[HSE06] Cs1 F3 O1 V1 in No. 55: calculated minimum direct band gap = 4.34 eV
[PBEsol] Ba2 Mg1 Sr8 in No. 123, neutral missing Ba atom, 33-atom supercell, referenced to the pure elements: energy of formation = 1.06 eV
[r2SCAN] Hf1 Ni8 in No. 139: single-crystal elastic constant C11 = 347 GPa, single-crystal elastic constant C12 = 102 GPa, single-crystal elastic constant C13 = 166 GPa, single-crystal elastic constant C33 = 288 GPa, single-crystal elastic constant C44 = 126 GPa, single-crystal elastic constant C66 = 55.3 GPa
[r2SCAN] Li1 Np1 O6 V1 in No. 2: m*_DOS (electrons) = 5.9 m_0, effective density of states for electrons at T = 300 K = 3.6e+20 cm⁻³, gap to the next-higher conduction band in the same spin channel = 0.00 eV, ΔE from CBM to opposite-spin CBM = 0.36 eV, hole density-of-states effective mass = 21 m_0, valence-band effective DOS at 300 K = 2.4e+21 cm⁻³
[r²SCAN+U] CrSn(BO3)2 in P-1: me* (15° from [100]) = 0.58 m_0, conduction-band effective mass at 13° to the b direction = 0.61 m_0, electron effective mass in a direction tilted 5 degrees from the perpendicular to the ab plane = 1.2 m_0
[PBEsol] InGaF6 in R-3: frequency of the lowest Γ-point optical mode (negative values denote imaginary frequencies) = 119.9 cm^-1, direction-averaged optical dielectric constant = 2.381, isotropically averaged refractive index n(λ → ∞) = 1.543, refractive index difference ne − no = 0.012
[r2SCAN] BaEu(OH)2Cl2 in P3m1: absolute difference between majority- and minority-spin VBM energies = 4.76 eV, energy separation between the spin-up and spin-down conduction band minima = 0.16 eV
[HSE06] Ru4CoIr7 in C2, -3.6% uniaxial strain along [010]: volume per atom = 13.2 Å³ per atom
[r²SCAN+rVV10] amorphous W40Pb36Te24 oxide (remark: a learned potential made the glass; this method failed its lab check; its conductivities tend to be low): vibrational thermal conductivity at 600 K in the Allen–Feldman model = 0.456 W m-1 K-1
[r2SCAN] Au1 Ga3 Y1 in No. 107 (remark: metallic, and in good metals electrons carry most of the heat): bulk-to-shear modulus ratio = 2.48, longitudinal acoustic velocity = 4.18 km s⁻¹, shear wave velocity = 2.14 km s⁻¹, mean sound velocity vm = 2.40 km s⁻¹, ΘD = 267 K, κ_min = 0.66 W m-1 K-1
[r²SCAN+U+rVV10] Br6 Cs1 Mn2 Rb1 in No. 15: enthalpy of formation = -1.51 eV/atom
[HSE06 with r²SCAN's spin-orbit shift] Mo0.75W0.25Se2 on HfNCl: calculated band gap of HfNCl = 3.373 eV, calculated band gap of Mo0.75W0.25Se2 = 1.776 eV
[r2SCAN] Hg2 La1 in No. 191, (11-20) face, 10.0 Å thick: E_vac − EF = 3.90 eV
[r2SCAN] Hf6 In5 Ta1 in No. 65: density of states at the Fermi level = 0.58 per eV per atom
[r2SCAN] Rh2Ge on an InP (110) substrate: interfacial energy = 0.349 J/m^2
[r2SCAN] In2RuO5 in C2/c: net spin moment = 0.00 μB per atom
[HSE06] Cu1 Mn1 Zn6 in No. 123, (001) plane strained biaxially by -2%: frequency of the lowest Γ-point optical mode (negative values denote imaginary frequencies) = 91.83 cm^-1
[r2SCAN] HfRh3 in Pm-3m, (110) surface, ending in half a plane of Rh over HfRh: tensile surface stress τ averaged over in-plane directions = 1.9 N/m
[HSE12s] Al1 P1 S1 Si1, free-standing 2D crystal: calculated max. energy gap near EF = 2.602 eV, calculated HOMO-LUMO energy gap ΔEHL = 2.602 eV
[r2SCAN] Li1 O8 Pa1 Ta2 in No. 12: average QTAIM charge of Li = 0.92 e, average QTAIM charge of Pa = 3.03 e, average QTAIM charge of Ta = 3.02 e, average QTAIM charge of O = -1.25 e
[r2SCAN] Ru4 Ta5 W1 in No. 123: volume per atom = 16.0 Å³ per atom
[r2SCAN] Ag5 Au1 Sc6 in No. 65: reflectivity (450 nm) = 37 %, reflectivity (550 nm) = 30 %, reflectivity (633 nm) = 44 %, reflectivity (650 nm) = 48 %
[HSE06] InGaZnO4 in P2/m, F on O's site next to Sn on In's site, an ordered alloy: pairing energy ((F_O-Sn_In)^•• formed from F_O^• + Sn_In^•, isolated defects minus complex) = -0.55 eV
[r2SCAN] In2Si2O7 in Fd-3m: electron polaron coupling constant α = 1.61, electron polaron binding energy = 119 meV, effective mass of the electron polaron = 0.42 m_0, hole polaron coupling constant (Froehlich alpha) = 5.07, binding energy of the hole polaron = 398 meV, mean polar LO phonon energy = 73 meV
[PET-OMat-S (machine-learned potential)] As1 Ca1 Cl1 Sr1 in No. 160 (remark: without LO-TO splitting): highest-frequency Γ mode without LO–TO splitting = 203 cm^-1
[PET-OMat-S (machine-learned potential)] Gd2 Ge1 Ni2 Si1 in No. 187: frequency of the lowest Γ-point optical mode (negative values denote imaginary frequencies) = 44.18 cm^-1
[r2SCAN] Ag5 Ga1 Mg1 Zn2 in No. 36: bare plasma frequency ωpl = 6.05 eV, Fermi-surface rms average of vF = 9.03 ×10⁵ m/s, product of electrical resistivity ρ and carrier mean free path λ = 13.3 ×10⁻¹⁶ Ω m², ωp,min = 5.78 eV, ħω_p (max) = 6.44 eV, ρλ product along the best axis = 12.0 ×10⁻¹⁶ Ω m²
[r²SCAN+rVV10] hexagonal Ti (10-11)/cubic Ge (100) junction (remark: this method failed a lab check: work of separation): work of separation = 3.18 J/m^2
[r2SCAN] La3NiZn3 in Imm2: ε′(633 nm) = -7.0, dielectric loss factor ε″ at 633 nm wavelength = 17
[r2SCAN] Al2 Ba1 Ge2 La1 in No. 164: bare plasma frequency ωpl = 3.09 eV, Fermi-surface rms average of vF = 4.99 ×10⁵ m/s, product of electrical resistivity ρ and carrier mean free path λ = 26.7 ×10⁻¹⁶ Ω m², ωp,min = 2.43 eV, ħω_p (max) = 3.38 eV, ρλ product along the best axis = 22.5 ×10⁻¹⁶ Ω m²
[r²SCAN+rVV10] TaRu2In in Fm-3m: density of electronic states g(E) within roughly 0.2 eV on either side of the Fermi level = 0.127 states/eV per atom
[CAM-B3LYP] Be1 Ca2 H2 Mg1 Sb2 in No. 156, periodic 3/3 multilayer (remark: doubtful: the k-mesh, or the interpolation on it, may be too coarse): calculated energy band gap = 4.02 eV